Crystal  Space group  Functional  Remark  Result
Cu2AlGaO4  Imm2  r²SCAN  -  unit cell volume (32 atoms) 334.2 Å³; volume per atom 10.44 Å³
I2Cl  C2  r²SCAN+D3(BJ)  doubtful: it relaxed to a cell whose proportions differ from the given one's by over 8%  unit cell volume 460.3 Å³; number of formula units Z 4; volume per atom 38.36 Å³
Cd4Se3Te  R3m  optB88-vdW  -  unit cell volume (hexagonal axes) 744.2 Å³; number of formula units Z 3
rocksalt BaO  -  PET-OMAD-S (machine-learned potential)  -  unit cell volume 167.3 Å³; number of formula units Z 4
HfCoAs  Pnma  r²SCAN  -  volume of the conventional unit cell (12 atoms) 175.7 Å³
Sn2TeBr2  R-3m  rev-vdW-DF2  -  unit cell volume (hexagonal axes) 502.4 Å³; number of formula units Z 3
Lu4CTe3  Cmmm  r²SCAN  -  unit cell volume 392.8 Å³; number of formula units Z 2
BaZnO2  P3_121  r²SCAN+SOC  -  cell volume V 201.5 Å³; number of atoms in the cell 12; volume per atom 16.79 Å³
Si5Sn  Cmmm  GGA-PBEsol  -  unit cell volume 201.4 Å³; number of atoms in the cell 12
LaScH2I4  C2/m  r²SCAN+D3(BJ)  -  volume of the conventional unit cell 862.2 Å³; number of atoms in the cell 32
Ti2S3  R-3m  rVV10  doubtful: it relaxed to a cell whose proportions differ from the given one's by over 8%  cell volume (hexagonal axes) 273.5 Å³; number of atoms in the cell 15
Tc2Pt  P-62m  GGA-PBE  -  volume of the unit cell 87.84 Å³; number of formula units Z 2
chalcopyrite AgFeSe2  I-42d  r²SCAN  -  cell volume (16 atoms) 384.2 Å³
C18H10Cl2N2  P2_1/c  rVV10  -  volume of the unit cell 646.0 Å³; number of formula units Z 2
Sc2InGa2N5  I4mm  PET-OMAD-S (machine-learned potential)  -  unit cell volume (20 atoms) 216.8 Å³
LiPO3  Pbcn  r²SCAN  -  unit cell volume (Z = 8) 415.2 Å³
wolframite-type NiWO4  -  GGA-PBE  -  cell volume V (Z = 2) 130.3 Å³; volume per atom 10.86 Å³
PbZrBr6  P312  LDA  -  volume of the conventional unit cell (Z = 1) 255.2 Å³; volume per atom 31.90 Å³
In2B3N5  I-4m2  LDA  -  unit cell volume 176.2 Å³; number of atoms in the cell 20
Fe7Ni2  P-3m1  PET-OMat-S (machine-learned potential)  -  unit cell volume (9 atoms) 103.6 Å³
K2AuP  Cmcm  PBEsol+D3(BJ)  -  volume of the conventional unit cell 404.9 Å³; number of formula units Z 4
TaW2MoAs4  Amm2  GGA-PBEsol  -  unit cell volume (16 atoms) 258.3 Å³
Fe2PtPd  I4/mmm  GGA-PBEsol  -  unit cell volume 106.2 Å³; number of formula units Z 2
In3AlAs4  Pm  LAK  -  cell volume 225.5 Å³; number of formula units Z 1
kesterite-type Cu2ZnSnS4  -  BEEF-vdW  -  cell volume 334.4 Å³; number of atoms in the cell 16; volume per atom 20.90 Å³
B2 MgLa  Pm-3m  LDA  -  cell volume V 59.52 Å³; number of atoms in the cell 2
Pt2GeSi  Pmc21  PET-OMat-S (machine-learned potential)  -  volume of the unit cell 128.7 Å³; number of formula units Z 2; volume per atom 16.09 Å³
KHfBr3  P63/mmc  MACE-MPA-0 (machine-learned potential)  -  cell volume V (10 atoms) 321.3 Å³; volume per atom 32.13 Å³
Sn2Pb6Se5Te3  Pm  PET-OMat-S (machine-learned potential)  -  volume of the unit cell 506.9 Å³; number of formula units Z 1
Hf2MgN  Cmcm  GGA-PBEsol  -  cell volume V (16 atoms) 263.9 Å³
InAlTe3  R3c  PET-OMAD-S (machine-learned potential)  -  unit cell volume (hexagonal axes) 868.6 Å³; number of formula units Z 6
In2Te  P-3m1  r²SCAN  -  unit-cell volume (3 atoms) 93.65 Å³